Crystal & Symmetry & System & Functional & Remark & Calculated bandgap [eV] & observed \\
\hline
monoclinic Cs$_{3}$RhClF$_{5}$ & Cm, No. 8 & - & mTASK & - & 2.86 & - \\
orthorhombic BeZn$_{2}$Te$_{3}$ & Cmc2$_{1}$, No. 36 & - & HSE06 & - & 2.69 & - \\
tetragonal CdCoOS & P4/nmm, No. 129 & - & HSE06 & - & 0.00 & - \\
monoclinic Rb$_{2}$AuCuSe$_{2}$ & C2/m, No. 12 & - & PBEsol & - & 1.29 & - \\
monoclinic TiOF$_{2}$·2H$_{2}$O & P2$_{1}$, No. 4 & - & r2SCAN+rVV10 & - & 3.56 & - \\
scheelite-type rubidium perrhenate & - & +3% biaxial strain in the (100) plane & GW (G₀W₀@PBE) & - & 7.27 & - \\
K2Hg3Sn2S8 & Aea2 & on the r2SCAN+rVV10 structure & CAM-B3LYP & - & 4.71 & band gap 2.39 eV (α, orthorhombic) \\
monoclinic Cu$_{2}$HfTe$_{3}$ & P2$_{1}$/m, No. 11 & - & optPBE-vdW & doubtful: the result may owe much to the strain of another method's geometry & 0.00 & - \\
cubic Ta$_{2}$MoOs & Fm$\bar{3}$m, No. 225 & on the lattice of Ta2MoFe & HSE06 & - & 0.00 & - \\
CsRb2MgF5 & Immm & - & HSE06 & - & 7.84 & - \\
La3Zn3As3N2 & P21/m & - & HSE06 & - & 1.02 & - \\
monoclinic C$_{7}$H$_{12}$O$_{6}$ & P2$_{1}$, No. 4 & - & HSE06 & - & 6.03 & - \\
monoclinic NiRuPt$_{6}$ & C2/m, No. 12 & - & r2SCAN & - & 0.00 & - \\
orthorhombic CsMg$_{2}$Pb$_{2}$As$_{3}$ & Pmmm, No. 47 & - & revTPSS & - & 0.00 & - \\
triclinic C$_{2}$H$_{8}$ClN$_{5}$O & P$\bar{1}$, No. 2 & -4.5% uniaxial strain along [001], other dimensions held & LDA & - & 4.37 & - \\
orthorhombic C$_{2}$N$_{2}$S & Cmce, No. 64 & - & r2SCAN+D4 & - & 4.10 & - \\